| crystal | symmetry | theory | resistivity times mean free path along worst axis [×10⁻¹⁶ Ω m²] |
|---|---|---|---|
| BiSc4SbTe2 | #10 | r²SCAN+rVV10 | 18.4 |